Simulation summary

r²SCAN gives ThCo2Si2 (space group I4/mmm) a unit-cell volume of 156.5 Å³ and a number of formula units Z of 2.
r2SCAN+rVV10 predicts that SnP2N4 (space group Cm) has a unit-cell volume of 174.2 Å³ and a number of atoms in the cell of 14.
r²SCAN predicts that melilite-type CdSr2Ge2OS6 has a unit-cell volume (Z = 2) of 583.9 Å³.
r²SCAN predicts that HfZrMo2Si2 (space group Pmn21) has a unit-cell volume (12 atoms) of 199.8 Å³ and a volume per atom of 16.65 Å³.
r²SCAN gives NiZnLa2Sb2 (space group P-6m2) a unit-cell volume of 149.9 Å³ and a number of atoms in the cell of 6.
GGA-PBEsol predicts that sodium stannate (space group C2/c) has a unit-cell volume of 353.6 Å³, a number of formula units Z of 4 and a volume per atom of 14.73 Å³.
MS-B86bl predicts that BaSr3O4 (space group Pm-3m) has a unit-cell volume (8 atoms) of 151.1 Å³.
GGA-PBE predicts that LiCrS2 (space group I41/amd) has a unit-cell volume of 253.0 Å³ and a number of formula units Z of 4.
r²SCAN predicts that VBiAgO5 (space group C2/c) has a unit-cell volume (32 atoms) of 481.3 Å³.
GGA-PBE gives LaSc6AlN8 (space group Pmm2) a unit-cell volume of 194.3 Å³ and a number of formula units Z of 1.
PBE+D3 gives copper iron selenide (space group P-42m) (remark: D3 may have made this false) a unit-cell volume of 157.6 Å³ and a number of formula units Z of 2.
GGA-PBE gives Nb2ZnCdS7 (space group C2) a unit-cell volume of 541.9 Å³, a number of formula units Z of 2 and a volume per atom of 24.63 Å³.
PET-OMat-S (machine-learned potential) predicts that GaLi3Te4 (space group I-42m) has a unit-cell volume of 473.1 Å³ and a number of atoms in the cell of 16.
PBE0 gives Al2MgGeN4 (space group I-42m) a unit-cell volume (Z = 2) of 176.0 Å³.
r2SCAN+rVV10 gives Bi4Al4Sc (space group Pm) a unit-cell volume of 1804 Å³ and a number of formula units Z of 8.
r2SCAN+rVV10 gives Mo2W2Se3Te5 (space group P3m1) a unit-cell volume of 285.0 Å³, a number of formula units Z of 1 and a volume per atom of 23.75 Å³.
HSE gives AlB6P7 (space group R3) a unit-cell volume (hexagonal axes, Z = 3) of 531.0 Å³.
r²SCAN gives YGeO3 (space group Cc) a unit-cell volume of 565.6 Å³ and a number of formula units Z of 8.
r²SCAN gives MgGaInO4 (space group R3m) a unit-cell volume (hexagonal axes, Z = 3) of 243.7 Å³.
r²SCAN gives WTiZnO6 (space group R3) a unit-cell volume (hexagonal axes) of 309.4 Å³ and a number of formula units Z of 3.
GGA-PBEsol predicts that AlB2-type titanium diboride has a unit-cell volume (3 atoms) of 25.11 Å³.
GGA-PBEsol predicts that ZrNa2Br6 (space group Fm-3m) has a unit-cell volume (Z = 4) of 1112 Å³ and a volume per atom of 30.90 Å³.
SevenNet-0 (machine-learned potential) gives InZnCsCl6 (space group P312) a unit-cell volume of 293.5 Å³ and a number of formula units Z of 1.
PBEsol+D3 predicts that arsenic trifluoride (space group Pna21) has a unit-cell volume of 220.4 Å³, a number of formula units Z of 4 and a volume per atom of 13.78 Å³.
DFT-LDA predicts that ZrCu2P2 (space group P-3m1) has a unit-cell volume of 73.66 Å³ and a number of atoms in the cell of 5.
HSE gives Bi5Hf4Sb3 (space group Fmm2) a unit-cell volume (48 atoms) of 1232 Å³.
HSE gives CuHfY (space group P4/nmm) a unit-cell volume (6 atoms) of 135.4 Å³.
DFT-LDA gives Ga2InP2Sb (space group P3m1) a unit-cell volume (6 atoms) of 145.0 Å³.
GGA-PBEsol predicts that CuIr2Zr3 (space group P4/mmm) has a unit-cell volume of 103.2 Å³, a number of atoms in the cell of 6 and a volume per atom of 17.20 Å³.
r2SCAN+rVV10 predicts that Mg4TeSe3 (space group Pmn21) has a unit-cell volume of 443.7 Å³ and a number of formula units Z of 2.
r2SCAN+U gives Fe2Ca7O9 (space group P-3m1) a unit-cell volume of 462.2 Å³, a number of formula units Z of 2 and a volume per atom of 12.84 Å³.
r2SCAN+rVV10 predicts that LiCu2As2 (space group I4/mmm) has a unit-cell volume (10 atoms) of 162.8 Å³.